crystal	space group	method	remark	net moment [μB/formula unit]
Mo$_4$B	Cmcm, #63	DFT-r2SCAN	-	0.00
W$_7$Co	C2/m, #12	DFT (LDA)	not the ground state	1.42
Cu2UBr6	C2/c	r2SCAN+rVV10	-	0.00
SrSi$_4$O$_9$	Ama2, #40	DFT-HSE06	-	0.00
Fe5(PO4)4	P-1	DFT-HSE06	-	0.00
Li2Co5O8	C2/m	r2SCAN+U	-	0.00
Mg2CoH5	P4/nmm	DFT-PBE	-	0.00
Cs$_2$SbBr$_5$	I4mm, #107	r2SCANh	-	0.00
Mn$_4$N$_3$	I4/mmm, #139	DFT-r2SCAN	-	0.8
Fe$_5$Si$_2$B	I4/mcm, #140	DFT-r2SCAN	-	0.00
Hf$_{15}$ReC$_{16}$	Im$\bar{3}$m, #229	DFT-r2SCAN	-	0.00
K2NiF4	I4/mmm	DFT-PBEsol	not the ground state	2.00
Cs2ScInBr6	Fm-3m	r2SCAN+rVV10	-	0.00
Co7Cu	Fm-3m	PBEsol+SOC	another spin order may be lower	11.23
CeNCl	P4/nmm, #129	DFT-r2SCAN	-	0.00
Y$_6$CrIn$_2$N$_3$	C2/m, #12	DFT (LDA)	another spin order may be lower	4.31